Computed values

Crystal, Space group, Method, Sommerfeld coefficient γ [mJ/(mol K²)]
Ag1 Ba1 H3, No. 221, PBEsol with the coupling to phonons, 0.90
Rh2H3, P-4m2, PBEsol with the coupling to phonons, 16.56